PBEsol+DMFT run on Ba2CoIn in #160 finished: Sommerfeld coefficient γ = 12.788 mJ/(mol K²)
r2SCAN+U run on MnTi4(PO4)6 in R-3 finished: Cv(50 K) = 77 J/(mol K), Cv(100 K) = 217 J/(mol K), Cv(200 K) = 430 J/(mol K), Cv(298 K) = 564 J/(mol K), Cv(600 K) = 749 J/(mol K), Cv(1000 K) = 822 J/(mol K)
r2SCAN run on MnAlSi in Pnma finished: Cv(50 K) = 3.3 J/(mol K), Cv(100 K) = 20.4 J/(mol K), Cv(200 K) = 49.2 J/(mol K), Cv(298 K) = 61.2 J/(mol K), Cv(600 K) = 71.1 J/(mol K), Cv(1000 K) = 73.5 J/(mol K)
r2SCAN run on Nb4AlC2P in P-6m2 finished: E_hull = 36 meV atom⁻¹, atomisation energy per atom = 6.72 eV atom⁻¹, DOS(EF) = 0.38 per eV per atom, bare Sommerfeld coefficient = 7.12 mJ/(mol K²), calculated density = 6.65 g cm⁻³
r2SCAN run on TaRh4Pt7 in #2 finished: E_hull = 55 meV atom⁻¹, atomisation energy per atom = 6.07 eV atom⁻¹, DOS(EF) = 1.23 per eV per atom, bare Sommerfeld coefficient = 34.7 mJ/(mol K²), calculated density = 18.19 g cm⁻³, formation energy with SOC = -0.274 eV atom⁻¹
r2SCAN run on Ni5Sb2 with Fe on 6 of 20 Ni sites (remark: it fails the test of stability) finished: volume change on formation from the elements = -18.2 %, heat of formation = -0.0348 eV/atom, energy above competing phases = 0.16 eV/atom
r2SCAN run on MgScTa2N4 in #10 finished: E_hull = 119 meV atom⁻¹, atomisation energy per atom = 6.60 eV atom⁻¹, DOS(EF) = 0.31 per eV per atom, bare Sommerfeld coefficient = 5.92 mJ/(mol K²), calculated density = 9.55 g cm⁻³, formation energy with SOC = -1.492 eV atom⁻¹
r2SCAN, harmonic, at constant volume run on Ti5VC6 in #12 finished: harmonic vibrational heat capacity at 298 K calculated with r2SCAN = 204 J/(mol K)